RbLiCrO4 in P63, no. 173
functional: r2SCAN
mean net atomic charge of Rb from Bader analysis: 0.90 e
mean net atomic charge of Li from Bader analysis: 0.90 e
mean net atomic charge of Cr from Bader analysis: 2.19 e
mean net atomic charge of O from Bader analysis: -1.00 e

BaSnSb2S6 in P21/m, no. 11
functional: r2SCAN
D_calc: 4.43 g/cm³
energy above the convex hull of competing phases: 114 meV per atom
cohesive energy per atom: 3.54 eV/atom

CoSiPt4 in Cmmm, no. 65
functional: PBEsol+DMFT
largest paramagnetic-state d-shell local moment at long times: 1.047 Bohr magnetons
highest instantaneous on-site magnetic moment of the d electrons: 1.626 Bohr magnetons
effective mass enhancement: 2.209

CsAtBr4 in C2/c
functional: HSE06
calculated energy band gap: 2.87 eV